Simulation summary

irarsite (IrAsS) [P213], electrons | HSE06+SOC | absolute Seebeck coefficient S(T = 900 K) at doping level N = 1e+18 cm⁻³ -705 μV K⁻¹ | absolute Seebeck coefficient S(T = 900 K) at doping level N = 1e+19 cm⁻³ -508 μV K⁻¹ | absolute Seebeck coefficient S(T = 900 K) at doping level N = 1e+20 cm⁻³ -324 μV K⁻¹ | absolute Seebeck coefficient S(T = 900 K) at doping level N = 1e+21 cm⁻³ -191 μV K⁻¹